Calculated properties

compound; space group; functional; n-type carrier mobility at 900 K computed with AMSET [cm²/Vs]; n-type PF_max at 900 K calculated with AMSET [μW/(cm K²)]; Seebeck coefficient calculated with AMSET at 900 K and an electron concentration of 10¹⁹ cm⁻³ [μV/K]; maximum n-type thermoelectric figure of merit at 900 K for an assumed κL; μe (AMSET, 900 K, second-best axis) [cm²/Vs]; electron POP scattering rate at 900 K (undoped crystal) [per ps]
CdAlSbS; #160; AMSET without the carriers' screening of phonons (r2SCAN's bands fitted to HSE06's, with spin-orbit coupling); 75; 7.3; -239; 0.46; 66; 103.4